First-principles data

| crystal | space group | method | result |
|---|---|---|---|
| Zn<sub>2</sub>Mg<sub>2</sub>Na<sub>4</sub>Sb<sub>3</sub>As | Fmm2, orthorhombic | PET-OMAD-S (machine-learned potential) | unit cell volume (48 atoms) 1252 Å³; volume per atom 26.09 Å³ |
| 1T-PtSe<sub>2</sub> | P-3m1, trigonal | LDA | unit cell volume (3 atoms) 57.50 Å³ |
| Al<sub>2</sub>ZnO<sub>4</sub> | Cmcm, orthorhombic | rigid-ion Morse (force field) | cell volume V 235.6 Å³; number of atoms in the cell 28 |
| VMn<sub>3</sub>Ag<sub>3</sub>S<sub>8</sub> | R-3m, rhombohedral | r2SCAN | unit cell volume (hexagonal axes, 45 atoms) 819.3 Å³ |
| In<sub>13</sub>Sr<sub>19</sub> | P4/m, tetragonal | r2SCAN | unit cell volume (32 atoms) 1251 Å³ |
| GeAs<sub>2</sub>S<sub>2</sub>Te<sub>2</sub> | Imm2, orthorhombic | r2SCAN | unit cell volume 353.6 Å³; number of formula units Z 2 |
| MoTi<sub>2</sub>N<sub>3</sub> | P-3m1, trigonal | PET-MAD-S 1.6 (machine-learned potential) | cell volume 57.85 Å³; number of atoms in the cell 6 |
| PtIrTi<sub>4</sub> | P4/mmm, tetragonal | HSE06 | cell volume (Z = 1) 92.48 Å³ |
| SnZrTiSe<sub>6</sub> | R3, rhombohedral | rVV10 | conventional cell volume (hexagonal axes) 686.6 Å³; number of formula units Z 3 |
| Zr<sub>4</sub>Sr<sub>3</sub>BaSe<sub>12</sub> | Pm, monoclinic | r2SCAN | unit-cell volume 533.0 Å³; number of atoms in the cell 20 |
| Ir<sub>3</sub>B | R-3c, rhombohedral | r2SCAN | cell volume (hexagonal axes, 24 atoms) 309.1 Å³; volume per atom 12.88 Å³ |
| GaAlTiLi | Pmm2, orthorhombic | HSE06 | cell volume V 120.6 Å³; number of formula units Z 2 |
| NiAgAsBr | R3m, rhombohedral | MACE-MPA-0 (machine-learned potential) | unit cell volume (hexagonal axes, 12 atoms) 249.2 Å³; volume per atom 20.77 Å³ |
| WBO4 | Amm2 | r²SCAN+U | unit cell volume (Z = 4) 232.3 Å³ |
| RhAg<sub>2</sub>CO<sub>2</sub>F<sub>6</sub> | P-1, triclinic | r²SCANh | unit cell volume 196.6 Å³; number of formula units Z 1 |
| Co<sub>2</sub>WHf<sub>3</sub>Ge<sub>3</sub> | Amm2, orthorhombic | r2SCAN | cell volume V 280.6 Å³; number of formula units Z 2 |